Simulation summary

When CdCs₂H₄ [I4/mmm, tetragonal] is calculated with hybrid DFT (HSE06), the calculated band gap is 2.66 eV.
We ran r2SCAN+SOC on Ru₅V₄Ti [P4/mmm, tetragonal] and found that its spin magnetisation is 0.27 T.
When GaAlIn₂N₃Sb [Cm, monoclinic] is calculated with DFT (LDA) (remark: doubtful: it includes the strain energy of another functional's geometry), the formation energy is -0.24 eV/atom.
We ran DFT (r2SCAN) on Ru₂YLa₃ [C2/m, monoclinic] and found that its nearest neighbours (La–Ru) is 2.62 Å and its nearest neighbours (Y–Ru) is 2.93 Å.